Within r2SCAN+U, V2O2ClF (space group I4/m) (remark: the magnetic order is undecided) is found to have a total magnetic moment per formula unit of 4.00 μB.

CaSc2F8 (space group I-42m, no. 121) was studied in DFT-r2SCAN, where its total magnetic moment per formula unit equals 0.00 μB.

CsSbS2 (space group P21/c, no. 14) was studied in DFT-r2SCAN, where its total magnetic moment per formula unit equals 0.00 μB.

LaHfSbO6 (space group P312) was studied in r2SCANh, where its total magnetic moment per formula unit equals 0.00 μB.

MgCr2O4 (space group Fd-3m) was studied in DFT-r2SCAN, where its total magnetic moment per formula unit equals 0.00 μB.

Within DFT-PBEsol, CeAs5 (space group P21/m, no. 11) is found to have a total magnetic moment per formula unit of 0.46 μB.

BiSbSe4 (space group I41/acd, no. 142) was studied in r2SCAN+rVV10, where its total magnetic moment per formula unit equals 0.00 μB.

manganese monoboride (space group Cmcm, no. 63) was studied in DFT-PBEsol, where its total magnetic moment per formula unit equals 1.63 μB.

Within r2SCAN+rVV10, Ag2Nb2S5 (space group C2/m) is found to have a total magnetic moment per formula unit of 0.00 μB.

Co2Fe5Ni5 (space group C2/m, no. 12) was studied in optPBE-vdW (remark: another spin order may be lower), where its total magnetic moment per formula unit equals 19.24 μB.

Al4SiO8 (space group C2/m, no. 12) was studied in DFT-r2SCAN, where its total magnetic moment per formula unit equals 0.00 μB.

Within HSEsol, Li2Ba2Mg2Al2GeSiN8 (space group P-4) is found to have a total magnetic moment per formula unit of 0.00 μB.

V3O6(AsO4) (space group P-4m2, no. 115) was studied in r2SCAN+rVV10, where its total magnetic moment per formula unit equals 0.00 μB.

Within PBE+U, K3CrO3 (space group I-43m, no. 217) is found to have a total magnetic moment per formula unit of 0.00 μB.

Within DFT-r2SCAN, Nb6CoRu (space group Pm-3, no. 200) is found to have a total magnetic moment per formula unit of 0.00 μB.

Cs4MnGe3Br12 (space group Im-3m) was studied in r2SCAN+U+rVV10, where its total magnetic moment per formula unit equals 0.00 μB.

Within DFT-r2SCAN, Ta5W17GeSb (space group P4mm, no. 99) (remark: the magnetic order is undecided) is found to have a total magnetic moment per formula unit of 0.33 μB.

Within r2SCAN+rVV10, RbBe2CN3 (space group Pmma, no. 51) is found to have a total magnetic moment per formula unit of 0.00 μB.

Within r2SCANh, anatase-type zirconium dioxide is found to have a total magnetic moment per formula unit of 0.00 μB.

Al2Te5 (space group C2/m, no. 12) was studied in r2SCAN+rVV10, where its total magnetic moment per formula unit equals 0.00 μB.

Within r2SCAN+rVV10, AgTcF7 (space group C2/c) is found to have a total magnetic moment per formula unit of 0.00 μB.

GdPt2Cu3 (space group R3m, no. 160) was studied in r2SCAN+rVV10 (remark: the magnetic order is undecided), where its total magnetic moment per formula unit equals 7.10 μB.

Within DFT-r2SCAN, Ba2SrYPd4 (space group Pmm2, no. 25) is found to have a total magnetic moment per formula unit of 0.00 μB.

Tl2ThCl6 (space group R-3, no. 148) was studied in r2SCAN+rVV10, where its total magnetic moment per formula unit equals 0.00 μB.

Within DFT-r2SCAN, Sr2MnVO6 (space group Fm-3m, no. 225) is found to have a total magnetic moment per formula unit of 2.0 μB.

CsSn3SiB7N7F11 (space group P1, no. 1) was studied in HSEsol, where its total magnetic moment per formula unit equals 0.00 μB.

Within r2SCAN+rVV10, MoSn3As6 (space group Cmmm, no. 65) is found to have a total magnetic moment per formula unit of 0.00 μB.

L10 CoNi (space group P4/mmm) was studied in MS0, where its total magnetic moment per formula unit equals 2.46 μB.

CoNi3Al2 (space group P2/m, no. 10) was studied in HISS (remark: doubtful: it relaxed to a cell whose proportions differ from the given one's by over 8%; another spin order may be lower), where its total magnetic moment per formula unit equals 3.65 μB.

Within r2SCANh, Sr2NbO3N (space group P21, no. 4) is found to have a total magnetic moment per formula unit of 0.00 μB.

Cs2CuIr(CN)6 (space group Fm-3m, no. 225) was studied in r2SCAN+rVV10, where its total magnetic moment per formula unit equals 0.00 μB.

(NH4)2PuCl6 (space group Fm-3m, no. 225) was studied in r2SCAN+rVV10, where its total magnetic moment per formula unit equals 0.00 μB.